Calculated properties

formula & symmetry & case & functional & intrinsic (phonon-limited) resistivity ρe-ph at room temperature (r²SCAN plus SOC correction, if any) [uOhm cm] & smallest principal value of the phonon-limited resistivity tensor at room temperature [uOhm cm] & resistivity anisotropy ρ_max/ρ_min & electronic mean free path ℓ at room temperature from r²SCAN, with any spin–orbit coupling correction included [nm] & electron Drude lifetime τD at room temperature from r2SCAN, with spin–orbit correction if any [fs] & line resistivity at 8 nm linewidth and 300 K (square cross-section, r2SCAN with any spin-orbit coupling correction) [uOhm cm] \\
\hline
Pt₃Ag₄ & R3̄m & spin-orbit: if heavy & the Boltzmann equation for a metal (on r2SCAN's electron-phonon coupling, with PBEsol's spin-orbit correction) & 5.50 & 4.52 & 2.15 & 22.1 & 23.2 & 10.2 \\